First-principles data

1. Zr2AgAl (Pmmm): DFT-r2SCAN interband ε2 (0.5 eV) 49, interband ε2 (0.75 eV) 35, interband ε2 (1 eV) 29, interband ε2 (1.25 eV) 25, interband ε2 (1.5 eV) 21, interband ε2 (2 eV) 16
2. CaY3Rh8 (R3m, no. 160): DFT-r2SCAN (remark: metallic, and in good metals electrons carry most of the heat) bulk over shear modulus 2.50, longitudinal sound speed 5.24 km/s, transverse sound speed 2.68 km/s, mean sound speed 3.00 km/s, Debye temperature 344 K, minimum lattice thermal conductivity 0.87 W/(m K)
3. Sc3Mg8 (R-3m, no. 166): DFT-r2SCAN states at the Fermi level per eV per atom of its element (Sc 3d) 1.26
4. cubic Sc2O3, pair made of fluorine at the oxygen position and an oxygen vacancy defect (F(O)–Vac(O)): PBE0 binding energy (positive if they attract) (F_O(+1) + v_O(+2) → F_O–v_O(+3)) -0.43 eV, binding energy (positive if they attract) (F_O(+1) + v_O(+1) → F_O–v_O(+2)) -0.22 eV, binding energy (positive if they attract) (F_O(+1) + v_O(0) → F_O–v_O(+1)) 0.02 eV, binding energy (positive if they attract) (F_O(0) + v_O(0) → F_O–v_O(0)) 0.23 eV, binding energy (positive if they attract) (F_O(-1) + v_O(0) → F_O–v_O(-1)) 0.17 eV
5. K2HgGeSe4 (I-42m, no. 121): DFT-r2SCAN shear modulus (Hill average) 12.48 GPa, Young's modulus (Hill average) 31.93 GPa, elastic constant C11 39.80 GPa, elastic constant C12 14.27 GPa, elastic constant C13 10.09 GPa
6. Ba2Mg12Zn5 (R-3m, no. 166): DFT-r2SCAN interband ε2 (3 eV) 7.2, interband ε2 (5 eV) 1.7
7. Na8CmSi6O18 (R-3m): DFT-r2SCAN energy above hull 27 meV/atom, cohesive energy 5.45 eV/atom, density 3.50 g/cm³, net moment 6 μB per formula unit, formation energy with spin-orbit coupling -2.680 eV/atom
8. Sc2ZrMoO8 (Cmmm, no. 65): DFT-r2SCAN elastic constant (C11) 458 GPa, elastic constant (C12) 31.9 GPa, elastic constant (C13) 138 GPa, elastic constant (C22) 318 GPa, elastic constant (C23) 123 GPa, elastic constant (C33) 444 GPa
9. ZnGeO3 (C2/c), at 600 K: DFT-r2SCAN lattice thermal conductivity 2.3 W/(m K), isotopically pure lattice thermal conductivity 2.3 W/(m K), lattice thermal conductivity in 100 nm grains 2.0 W/(m K), lattice thermal diffusivity 0.69 mm²/s, isochoric heat capacity 3.39 MJ/(m³ K), heat capacity weighted anharmonic linewidth percent of frequency 5.8
10. Bi6GaO12 (R-3, no. 148): DFT-r2SCAN states at Fermi level with spin-orbit coupling 0.54 per eV per atom
11. CuNi4S8 (F-43m, no. 216): DFT-r2SCAN permittivity at 633 nm (ε1) 0.41, permittivity at 633 nm (ε2) 17
12. FeAsP (P21/c), at 600 K: DFT-r2SCAN cubic forces at classical thermal displacements percent of harmonic 16, four phonon percent of heat carrying phonons scattering 5, tunnelling percent of conductivity 1
13. CaSbO3 (R3, no. 146): DFT-HSE06 calculated least direct gap 3.55 eV
14. CuCoGaF6 (P-31c): r²SCAN+U formation energy -2.3 eV/atom
15. YSc2CuAl3Ge2 (Amm2), (010) surface, 11.8 Å film: MACE-MPA-0 (machine-learned potential) surface energy 1.2 J/m2
16. YGa5Al (P4/mmm): DFT-r2SCAN reflectance (450 nm) 67 %, reflectance (550 nm) 76 %, reflectance (633 nm) 78 %, reflectance (650 nm) 79 %
17. HfNi4Al3 (R-3m, no. 166), zinc at the aluminum position (Zn(Al)) (8-fold site), 1-in-12 replacement: DFT-r2SCAN density of states within about 0.4 eV of the Fermi level 0.509 states/eV per atom
18. C6H10N3O6PZn (P-1, no. 2), electrons: r²SCAN+SOC (remark: The electrons are so heavy that they may hop rather than move in bands, which the calculation assumes) Seebeck coefficient at 900 K (doping 1e+18 per cm³) -786 μV/K, Seebeck coefficient at 900 K (doping 1e+19 per cm³) -588 μV/K, Seebeck coefficient at 900 K (doping 1e+20 per cm³) -389 μV/K, Seebeck coefficient at 900 K (doping 1e+21 per cm³) -190 μV/K
19. ordered CdTe0.5S0.5 (P-4m2, no. 115): G0W0 with spin-orbit coupling calculated band gap 1.3 eV
20. tetragonal SrSnO3: r²SCAN shifted to the HSE06 gap onset of direct absorption at 1 per μm 4.02 eV, calculated onset above band gap 0.54 eV, onset of direct absorption at 10 per μm 4.66 eV, direct absorption at 589 nm 0.00 per μm, efficiency of an ideal solar cell 0.5 μm thick by direct absorption 0.0 %
21. Ca2Zn3Si (Fmmm, no. 69): DFT-r2SCAN resistivity times mean free path along worst axis 21.4 ×10⁻¹⁶ Ω m²
22. Rb5O2Br (Cmcm): r²SCAN+rVV10 distance to the next valence band 0.00 eV
23. TiNi7 (P-6m2, no. 187): DFT (LDA) formation energy -0.2 eV/atom
24. KLiUTe3 (Cmcm, no. 63): r²SCAN+rVV10 hole mass (along a) 1.1 m_e, hole mass (along c) 1.5 m_e, hole mass (along b) 3.0 m_e
25. BaF (R-3m, no. 166): DFT-r2SCAN electrons per atom (filled shells, Ba 5p) 6.0, band centre from the Fermi level (filled shells, Ba 5p) -14.70 eV, electrons per atom (filled shells, F 2p) 5.7, band centre from the Fermi level (filled shells, F 2p) -7.10 eV
26. zincblende BeS, -3% isotropic strain within the (001) plane: DFT-HSE06 calculated smallest direct gap 6.796 eV
27. In0.6875Ga0.3125As/In0.375Al0.625As0.8125P0.1875 on In0.5Al0.5As(001): HSE06+SOC electron barrier from the first layer into the second 0.875 eV, hole barrier from the first layer into the second 0.388 eV, calculated first layer's gap 0.479 eV, calculated second layer's gap 1.74 eV
28. BaBi2O4 (C2/m, no. 12), holes: r²SCAN+SOC highest power factor over relaxation time (300 K) 14 ×10¹⁰ W/(m K² s), highest power factor over relaxation time (600 K) 17 ×10¹⁰ W/(m K² s), highest power factor over relaxation time (900 K) 17 ×10¹⁰ W/(m K² s)
29. LiNO2·H2O (P2_1/c, no. 14): r²SCAN and r²SCAN+rVV10 static dielectric constant 4
30. MgCdSSe (Pm, no. 6): DFT (LDA) calculated band gap 1.2 eV
31. CeP2O6F2 (P-3m1, no. 164): r²SCAN+rVV10 energy above hull 0.0 meV/atom, cohesive energy 5.68 eV/atom, density 3.69 g/cm³
32. tetragonal Fe3B (I-4), at 600 K: DFT-r2SCAN median free path (heat carriers) 19 nm, median speed (heat carriers) 3.5 km/s, median lifetime (heat carriers) 4.6 ps